Simulation summary

At the LDA level, RhPt3 (P4/mmm, tetragonal) shows a unit-cell volume of 57.47 Å³ and a number of atoms in the cell of 4. According to rVV10, Ca3GeO5 (P-43m, cubic) has a cell volume V of 133.2 Å³ and a number of atoms in the cell of 9. At the SevenNet-l3i5 (machine-learned potential) level, TaNO (C2/m, monoclinic) shows a unit-cell volume (Z = 8) of 330.5 Å³. According to revPBE, SiS2 (Pa-3, cubic) has a conventional cell volume (Z = 4) of 196.8 Å³. According to PBEsol, R-phase BiFeO3 (remark: not the ground state; doubtful) has a unit cell volume (hexagonal axes) of 345.5 Å³ and a number of atoms in the cell of 30. According to HSEsol, Zr6PdSe2 (P-62m, hexagonal) has a volume of the unit cell (Z = 1) of 174.6 Å³. At the PBEsol level, Ru2CuAl (P4/mmm, tetragonal) shows a unit-cell volume (Z = 1) of 51.08 Å³. At the PBEsol level, Na3BS3 (C2/c, monoclinic) shows a unit cell volume of 568.0 Å³ and a number of formula units Z of 4.